DFT results

With r2SCAN meta-GGA, we obtain for La₂CoGa₄Sn₂ (I4/mmm) a unit-cell volume of 387.7 Å³ and a number of formula units Z of 2.
Calculations on Rb₂LiIrCl₆ (I4/m) with r2SCAN meta-GGA (remark: doubtful) yield a unit-cell volume (Z = 2) of 486.9 Å³.
Calculations on ilmenite-type MgGeO₃ with rigid-ion Morse (force field) yield a unit-cell volume (hexagonal axes, 30 atoms) of 297.7 Å³.
With rVV10, we obtain for PdGe₂TeS₄Se (P1) a unit-cell volume (9 atoms) of 197.9 Å³.
With vdW-DF3-opt2, we obtain for θ-Fe4Al13 (C2/m) a unit-cell volume of 1447 Å³ and a number of atoms in the cell of 102.
With GFN1-xTB (tight binding), we obtain for Ga₄NAs₃ (Amm2) a unit-cell volume (16 atoms) of 337.5 Å³.
Calculations on Fr₂ZrH₆ (P3̄m1) with HSE06 hybrid DFT yield a unit-cell volume of 194.5 Å³, a number of formula units Z of 1 and a volume per atom of 21.61 Å³.
Calculations on ordered GeS₀.₂₅Se₀.₇₅ (Pm) with rev-vdW-DF2 yield a unit-cell volume of 183.5 Å³ and a number of atoms in the cell of 8.
Calculations on Y₃Pt₁₂Sb (P4/mmm) with r2SCAN meta-GGA yield a unit-cell volume of 272.5 Å³ and a number of formula units Z of 1.
Calculations on PbMgS₂ (I4̄2d) with GGA-PBEsol yield a unit-cell volume of 446.6 Å³ and a number of formula units Z of 4.
Calculations on Ti₂V₂Ir (I4/mmm) with GGA-PBEsol yield a unit-cell volume of 141.2 Å³, a number of atoms in the cell of 10 and a volume per atom of 14.12 Å³.
Calculations on vacancy-ordered double perovskite Rb₂TeCl₆ (Fm3̄m) with GGA-PBEsol yield a unit-cell volume of 1067 Å³, a number of atoms in the cell of 36 and a volume per atom of 29.65 Å³.
Calculations on B1 ZrC with HSE06 hybrid DFT yield a unit-cell volume of 103.3 Å³ and a number of atoms in the cell of 8.
Calculations on WTi3O8 (Cmmm) with revPBE yield a unit-cell volume (Z = 2) of 267.0 Å³.
With r2SCAN meta-GGA, we obtain for ordered KHf₀.₇₅Ti₂.₂₅N₄ (P1) a unit-cell volume (32 atoms) of 376.3 Å³.
With r2SCAN+rVV10, we obtain for BN (P6₃mc) a unit-cell volume of 46.96 Å³ and a number of formula units Z of 4.
Calculations on Cu₄Se₃ (I4₁/amd) with MACE-MPA-0 (machine-learned potential) yield a unit-cell volume (28 atoms) of 629.7 Å³.
Calculations on Ni2SnP (Pnma) with GGA-PBE yield a unit-cell volume (16 atoms) of 237.1 Å³.
Calculations on Ni₃PtGeSi₃ (Pm) with GGA-PBE yield a unit-cell volume (8 atoms) of 107.4 Å³.
Calculations on K₂S₂O₇ (C2) with GGA-PBE yield a unit-cell volume of 390.3 Å³ and a number of atoms in the cell of 22.
Calculations on rock-salt ScN with r2SCAN meta-GGA yield a unit-cell volume (Z = 4) of 91.73 Å³.
With AM05, we obtain for fcc Sr a unit-cell volume (4 atoms) of 190.8 Å³.
Calculations on Pt₃PdGe₄ (Pm) with r2SCAN meta-GGA yield a unit-cell volume of 131.0 Å³ and a number of formula units Z of 1.
With rVV10, we obtain for CCl₃F₃Ge (C2/m) a unit-cell volume of 676.3 Å³ and a number of formula units Z of 4.